Simulation summary

compound, functional, conduction band offset of Ge with respect to Ca3BiN [eV]
Fd-3m Ge(110) on Pm-3m Ca3BiN(110), r2SCAN+rVV10 with HSE06 band edges, 0.14